compound; symmetry; theory; result
ZrPtS2Se2; P3m1; PBE+D3(BJ); unit cell volume (6 atoms) 131.5 Å³
LiNbO3-type ZnGeO3; R3c; HSE06; unit cell volume (hexagonal axes, Z = 6) 284.8 Å³
TiNbN2; P4/mmm; PBEsol; "unit cell volume 39.78 Å³; number of formula units Z 1"
double perovskite NaBa2IO6; -; r2SCAN; "unit cell volume 581.2 Å³; number of formula units Z 4; volume per atom 14.53 Å³"
NaNbN2; R-3m; r²SCANh; "unit cell volume (hexagonal axes) 142.0 Å³; number of formula units Z 3; volume per atom 11.83 Å³"
Si3C; R3m; PBE; "unit cell volume (hexagonal axes) 177.9 Å³; number of atoms in the cell 12"
Mg3Y2CuAu; P1; SevenNet-l3i5 (machine-learned potential); "unit cell volume 495.5 Å³; number of atoms in the cell 21"
PbZrO3; R-3; r²SCANh; "unit cell volume (hexagonal axes) 530.4 Å³; number of formula units Z 6"